orthorhombic Al6GeTi3 (space group Cmmm) / GGA-PBEsol / volume of the unit cell: 313.4 Å³ / number of atoms in the cell: 20
hexagonal BiNSr3 (space group P63/mmc) / r2SCAN+rVV10 / volume of the unit cell (Z = 2): 290.8 Å³